Computed values

r²SCAN+U and HSE06 run on Ni2(O3)(SO4) (No. 31) (remark: signs depend on the cell's orientation) finished: piezoelectric tensor component e15 = -0.67 C m⁻², piezoelectric tensor component e24 = -0.34 C m⁻², piezoelectric tensor component e31 = -0.39 C m⁻², piezoelectric tensor component e32 = 0.04 C m⁻², piezoelectric tensor component e33 = -0.40 C m⁻²
r2SCAN run on CuSi2P3 (No. 9) (remark: signs depend on the cell's orientation) finished: piezoelectric tensor component e31 = 0.07 C m⁻², piezoelectric tensor component e32 = 0.06 C m⁻², piezoelectric tensor component e33 = -0.32 C m⁻², piezoelectric tensor component e35 = 0.03 C m⁻²
r2SCAN run on ordered Mg0.5Cd0.5S (No. 160) (remark: signs depend on the cell's orientation) finished: piezoelectric tensor component e15 = 0.15 C m⁻², piezoelectric tensor component e22 = 0.25 C m⁻², piezoelectric tensor component e31 = 0.17 C m⁻², piezoelectric tensor component e33 = -0.36 C m⁻²
r2SCAN run on InNbTeO5(TeO3) (No. 29) (remark: signs depend on the cell's orientation) finished: piezoelectric tensor component e15 = -0.88 C m⁻², piezoelectric tensor component e24 = 1.63 C m⁻², piezoelectric tensor component e31 = 0.65 C m⁻², piezoelectric tensor component e32 = -0.10 C m⁻², piezoelectric tensor component e33 = -2.75 C m⁻²
r²SCAN+rVV10 and r²SCAN run on Bi(HSeO3)(SeO3) (No. 9) (remark: signs depend on the cell's orientation) finished: piezoelectric tensor component e31 = 0.61 C m⁻², piezoelectric tensor component e32 = 0.04 C m⁻², piezoelectric tensor component e33 = 0.40 C m⁻², piezoelectric tensor component e35 = 0.34 C m⁻²
r2SCAN run on Zr2ON2 (P1) (remark: signs depend on the cell's orientation) finished: piezoelectric tensor component e21 = -0.04 C m⁻², piezoelectric tensor component e22 = 0.02 C m⁻², piezoelectric tensor component e23 = 0.16 C m⁻², piezoelectric tensor component e24 = -0.01 C m⁻², piezoelectric tensor component e25 = -0.04 C m⁻², piezoelectric tensor component e26 = 0.03 C m⁻²
r2SCAN run on SrMgSF2 (P4mm) (remark: signs depend on the cell's orientation) finished: piezoelectric tensor component e15 = -0.11 C m⁻², piezoelectric tensor component e31 = -0.23 C m⁻², piezoelectric tensor component e33 = 1.14 C m⁻²
r2SCAN run on Al2GeO4 (No. 40) (remark: signs depend on the cell's orientation) finished: piezoelectric tensor component e15 = 0.04 C m⁻², piezoelectric tensor component e24 = 0.37 C m⁻², piezoelectric tensor component e31 = 0.40 C m⁻², piezoelectric tensor component e32 = 0.76 C m⁻², piezoelectric tensor component e33 = 0.48 C m⁻²
r²SCAN+rVV10 and r²SCAN run on Cu2WTe4 (No. 111) (remark: signs depend on the cell's orientation) finished: piezoelectric tensor component e14 = 0.02 C m⁻², piezoelectric tensor component e36 = 0.15 C m⁻²
r2SCAN run on La2Zr2O7 (Cmc21) (remark: signs depend on the cell's orientation) finished: piezoelectric tensor component e15 = 0.18 C m⁻², piezoelectric tensor component e24 = -0.06 C m⁻², piezoelectric tensor component e31 = -1.51 C m⁻², piezoelectric tensor component e32 = 4.30 C m⁻², piezoelectric tensor component e33 = 1.24 C m⁻²
r2SCAN run on PdSnS (Pca21) (remark: signs depend on the cell's orientation) finished: piezoelectric tensor component e15 = -0.23 C m⁻², piezoelectric tensor component e24 = -0.18 C m⁻², piezoelectric tensor component e31 = -0.46 C m⁻², piezoelectric tensor component e32 = -0.20 C m⁻², piezoelectric tensor component e33 = 0.31 C m⁻²
r2SCAN run on LiNbO3-type ZnTiO3 (R3c) (remark: signs depend on the cell's orientation) finished: piezoelectric tensor component e15 = 1.85 C m⁻², piezoelectric tensor component e22 = 1.60 C m⁻², piezoelectric tensor component e31 = 0.78 C m⁻², piezoelectric tensor component e33 = 2.70 C m⁻²